DFT results

Calculations on Mn$_2$Ta$_2$O$_7$ (space group #12) (temperature: 300 K) with r2SCAN+U yield a phonon frequency below which 50% of the heat is carried of 54 1/cm and a phonon frequency below which 90% of the heat is carried of 328 1/cm.
Calculations on TmZrSb (space group #139) with r²SCAN yield a net moment of the non-4f electrons of 0.19 μB per formula unit, a magnetic polarization J with 4f moments omitted of 0.030 T and a percentage spin polarisation at E$_F$ without 4f moments of -16.